formula & symmetry & system & functional & remark & density of states within about 0.4 eV of the Fermi level [states/eV per atom] \\
\hline
NbSi2C3 & P3m1 & on the lattice of TiSi2C3 & r2SCAN & doubtful: the average over energy may be far from the value at the Fermi level itself, and can even change the other way & 0.256 \\
YInN2 & P4/mmm & - & r2SCAN & doubtful & 0.025 \\